Computed values

Crystal  Space group  System  Theory  Remark  Result
tetragonal lanthanum orthovanadate  I4_1/amd  electrons as charge carriers  HSE06+SOC  -  maximum S²σ/τ at 300 K 4.4 ×10¹⁰ W/(m K² s); maximum S²σ/τ at 600 K 12 ×10¹⁰ W/(m K² s); maximum S²σ/τ at 900 K 20 ×10¹⁰ W/(m K² s)
CaAuLi  Imm2  -  LDA  without LO-TO splitting  highest Γ-point phonon frequency 407 1/cm
Sr3Pd4Sb4  Pmmm  -  r2SCAN+rVV10  -  worst-axis resistivity scaling figure of merit ρ0 × λ 36.3 ×10⁻¹⁶ Ω m²
Y4PSe3  I4/mmm  -  r2SCAN  -  daylight transmittance of a 10 nm film 84 %; spectral width of the hyperbolic regime 0.00 eV; average interband dielectric loss factor ε″ over the 800–2500 nm band 16